First-principles data

## orthorhombic Si2CN4(100)/cubic nickel monoaluminide (110) junction
r2SCAN+rVV10 results
remark: an idealized interface; this method failed its lab check
inverse interfacial capacitance density in the static limit: -2.1 m²/F
interface contribution to EOT (relaxed ions): -0.7 Å

## NaSnN in P63mc
r2SCAN+rVV10 results
band-gap shift per unit pressure: 80.3 meV/GPa
calculated dE_g/d ln V: -4.72 eV
calculated rate of change of the minimum vertical gap with the natural logarithm of volume: -4.35 eV
bulk modulus −V(∂P/∂V): 58.8 GPa

## Ca6Pd5Sn in Immm
r2SCAN results
heat of formation: -0.64 eV atom⁻¹

## SmMo6Se8 in R-3
r2SCAN results
electronic density of states at the Fermi level N(E_F): 0.53 per eV per atom